formula	symmetry	functional	remark	net moment per formula unit [μB]
rhombohedral HgMg3Li4	R3m, rhombohedral	DFT-r2SCAN	-	0.00
monoclinic HfDy2O5	C2/c, monoclinic	DFT-r2SCAN	4f moments left out	0.00
Mn2FeNbO6	R3	r2SCAN+U	-	0.00
monoclinic Pd10Mn	C2/m, monoclinic	MS-B86bl	-	6.68
bixbyite indium oxide	Ia-3, cubic	DFT-r2SCAN	-	0.00
trigonal Al2K2As2O7	P-3m1, trigonal	r2SCAN+rVV10	-	0.00
M-yttrium tantalate	C2/c, monoclinic	r2SCAN+rVV10	-	0.00
monoclinic InMnYTe3	P21/m, monoclinic	r2SCAN+rVV10	-	0.00
triclinic NaLi2C2O6	P-1, triclinic	DFT-r2SCAN	-	1.00
ilmenite-type nickel titanate	-	DFT-PBEsol	not the ground state	2.0
Zn4Si2O7(OH)2·H2O	Imm2	r2SCAN+rVV10	-	0.00
triclinic WNb15Ni8O48	P1, triclinic	r2SCAN+U	the magnetic order is undecided	3.00
hexagonal Au6TiY2	P6/mmm, hexagonal	mBEEF	another spin order may be lower	1.74
orthorhombic NiRb2P2	Pnma, orthorhombic	DFT-r2SCAN	-	0.00
Co5RuCu	I4mm	DFT-PBEsol	another spin order may be lower	6.33
Ag2ZnGa	Fm-3m	DFT-r2SCAN	-	0.00